DFT results

Within r2SCAN meta-GGA, Tc2TiV [Fm-3m, cubic] is found to have a nearest-neighbour Ti–Tc distance of 2.64 Å and a nearest-neighbour V–Tc distance of 2.64 Å.
MoO9Sc2Sr3 [C2/m, monoclinic] was studied in r2SCAN meta-GGA, where its DOS effective mass md* of the conduction band equals 5.8 mₑ, its 300 K effective density of conduction-band states NC equals 3.5e+20 cm^-3, its E_CB2 − E_CB1 equals 0.00 eV, its mh* equals 3.6 mₑ, its density-of-states mass md* for holes equals 8.4 mₑ and its hole effective density of states (Nv) at 300 K equals 6.1e+20 cm^-3.